DFT results

CeP2O6F2 (P-3m1)
functional: r2SCAN+rVV10
energy of exfoliation: 17.3 meV Å⁻²
energy of exfoliation: 45 meV per atom
single-layer ionization energy (IE): 8.31 eV
monolayer electron affinity χ: 6.61 eV
overall nucleus-to-nucleus thickness of the 2D sheet: 6.42 angstrom

IrSrBa2 (Cmmm)
functional: r2SCAN+rVV10
energy of exfoliation: 24.2 meV Å⁻²
energy of exfoliation: 161 meV per atom
interlayer binding energy for an energetically more favourable stacking: 29.9 meV Å⁻²
N(E_F) of the monolayer: 0.32 per eV per atom
monolayer work function: 2.22 eV

BeS2O7 (P-421m)
functional: r2SCAN+rVV10
energy of exfoliation: 13.3 meV Å⁻²
exfoliation energy E_exf (dispersion term omitted): 2.9 meV Å⁻²

HgC4N2H4Br2 (C2/m)
functional: r2SCAN+rVV10
energy of exfoliation: 18.2 meV Å⁻²
energy of exfoliation: 42 meV per atom
single-layer ionization energy (IE): 5.86 eV

ZrGeTeSe3 (Cmc21)
functional: r2SCAN+rVV10
energy of exfoliation: 25.7 meV Å⁻²
energy of exfoliation: 85 meV per atom
single-layer ionization energy (IE): 5.01 eV

SbSe2 (R-3m)
functional: r2SCAN+rVV10
energy of exfoliation: 20.1 meV Å⁻²
energy of exfoliation: 86 meV per atom
N(E_F) of the monolayer: 0.80 per eV per atom
monolayer work function: 5.40 eV
overall nucleus-to-nucleus thickness of the 2D sheet: 3.31 angstrom

AuSrBa (C2/m)
functional: r2SCAN+rVV10
energy of exfoliation: 53.4 meV Å⁻²
energy of exfoliation: 276 meV per atom
N(E_F) of the monolayer: 1.12 per eV per atom
monolayer work function: 3.12 eV
overall nucleus-to-nucleus thickness of the 2D sheet: 3.76 angstrom

Cs2ThBr8 (C2/m)
functional: r2SCAN+rVV10
energy of exfoliation: 6.9 meV Å⁻²
energy of exfoliation: 56 meV per atom
interlayer binding energy for an energetically more favourable stacking: 9.2 meV Å⁻²

BiCuP2Se6 (R-3)
functional: r2SCAN+rVV10
energy of exfoliation: 17.6 meV Å⁻²
energy of exfoliation: 66 meV per atom
work function difference ΔΦ between the two faces of the monolayer: 0.29 eV

Na2UI6 (R-3)
functional: r2SCAN+rVV10
energy of exfoliation: 10.7 meV Å⁻²
energy of exfoliation: 61 meV per atom
single-layer ionization energy (IE): 6.23 eV
monolayer electron affinity χ: 5.20 eV

TaTiSe (P4/nmm)
functional: r2SCAN+D4
energy of exfoliation: 23.7 meV Å⁻²

TeSeO5 (P-1)
functional: r2SCAN+D4
energy of exfoliation: 21.3 meV Å⁻²
exfoliation energy E_exf (dispersion term omitted): 10.5 meV Å⁻²